Computed values

Calculations on InGaGeF6 (space group P3m1) with HSE06 yield a calculated band gap of 4.24 eV. Calculations on alpha-KLuW2O8 with r²SCAN+D3 (remark: the highest polar mode's) yield a TO phonon frequency at Γ of 931 cm^-1.